{"formula": "Au4Zr3Ge2", "sg": "P-62m", "xc": "r2SCAN meta-GGA", "real part of the dielectric function at 633 nm": 14, "ε″(633 nm)": 20}
{"formula": "Au2GaAl3", "sg": "P-4m2", "xc": "r2SCAN meta-GGA", "real part of the dielectric function at 633 nm": -4.4, "ε″(633 nm)": 4.6}
{"formula": "Au3Ca", "sg": "P63/mmc", "xc": "r2SCAN meta-GGA", "real part of the dielectric function at 633 nm": -14, "ε″(633 nm)": 9.8}
{"formula": "Sc4Ru2Sn5", "sg": "P2/m", "xc": "r2SCAN meta-GGA", "real part of the dielectric function at 633 nm": -1.2, "ε″(633 nm)": 22}
{"formula": "Nb6Ni16Si7", "sg": "Fm-3m", "xc": "r2SCAN meta-GGA", "real part of the dielectric function at 633 nm": 1.2, "ε″(633 nm)": 28}
{"formula": "AgZn2Ga3", "sg": "Fddd", "xc": "r2SCAN meta-GGA", "real part of the dielectric function at 633 nm": -23, "ε″(633 nm)": 32}
{"formula": "PtCa2Ge2Si", "sg": "Fmmm", "xc": "r2SCAN meta-GGA", "real part of the dielectric function at 633 nm": 10, "ε″(633 nm)": 11}
{"formula": "Fe5CoPt2", "sg": "I4/mmm", "xc": "r2SCAN meta-GGA", "real part of the dielectric function at 633 nm": -5.2, "ε″(633 nm)": 20}
{"formula": "GaRh2Fe4Si", "sg": "P-4m2", "xc": "r2SCAN meta-GGA", "real part of the dielectric function at 633 nm": -6.1, "ε″(633 nm)": 27}
{"formula": "BiSn2Ag", "sg": "P4/mmm", "xc": "r²SCAN+rVV10", "real part of the dielectric function at 633 nm": -27, "ε″(633 nm)": 25}
{"formula": "Au4Sc3Si2", "sg": "C2/m", "xc": "r2SCAN meta-GGA", "real part of the dielectric function at 633 nm": 3.3, "ε″(633 nm)": 16}
{"formula": "GaMoB", "sg": "Cmcm", "xc": "r2SCAN meta-GGA", "real part of the dielectric function at 633 nm": 17, "ε″(633 nm)": 13}